Calculated properties

r2SCAN+rVV10 predicts that C₁₃H₁₀O₃ in No. 2 has a cell volume (52 atoms) of 471.6 Å³.

DFT (PBEsol) predicts that ZrTiPt2 in P-1 has a cell volume (8 atoms) of 138.2 Å³.